Sr2Ti6O13 (#12); r2SCAN+U; constant-volume heat capacity at 50 K 61 J/(mol K); constant-volume heat capacity at 100 K 162 J/(mol K); constant-volume heat capacity at 200 K 317 J/(mol K); constant-volume heat capacity at 298 K 401 J/(mol K); constant-volume heat capacity at 600 K 485 J/(mol K); constant-volume heat capacity at 1000 K 510 J/(mol K)
Ba2Ru3O8 (#12); DFT (r2SCAN); constant-volume heat capacity at 50 K 49 J/(mol K); constant-volume heat capacity at 100 K 110 J/(mol K); constant-volume heat capacity at 200 K 205 J/(mol K); constant-volume heat capacity at 298 K 256 J/(mol K); constant-volume heat capacity at 600 K 304 J/(mol K); constant-volume heat capacity at 1000 K 317 J/(mol K)
Cu2InGaS4 (#121); DFT (r2SCAN); constant-volume heat capacity at 50 K 55.2 J/(mol K); constant-volume heat capacity at 100 K 108.0 J/(mol K); constant-volume heat capacity at 200 K 162.4 J/(mol K); constant-volume heat capacity at 298 K 180.8 J/(mol K); constant-volume heat capacity at 600 K 194.4 J/(mol K); constant-volume heat capacity at 1000 K 197.6 J/(mol K)
Li2TeO4 (P4122); DFT (r2SCAN); constant-volume heat capacity at 50 K 11.9 J/(mol K); constant-volume heat capacity at 100 K 39.9 J/(mol K); constant-volume heat capacity at 200 K 93.8 J/(mol K); constant-volume heat capacity at 298 K 125.3 J/(mol K); constant-volume heat capacity at 600 K 158.9 J/(mol K); constant-volume heat capacity at 1000 K 168.7 J/(mol K)